{"formula": "tetragonal SrAu₂Se₂", "sg": "I4₁/amd, no. 141", "case": "against: water", "xc": "G₀W₀@r2SCAN", "calculated Eg^QP (G₀W₀) [eV]": 2.81}